Calculated properties

Task: estimate the r²SCAN+rVV10 result for PbCa3Se4 (space group I4/mmm).
Answer: conventional cell volume 427.4 Å³ and number of atoms in the cell 16